DFT results

1. BC2P in I-42d: evGW0 from r2SCAN minimum vertical QP gap in eigenvalue-only self-consistent GW with fixed W (evGW0) 2.81 eV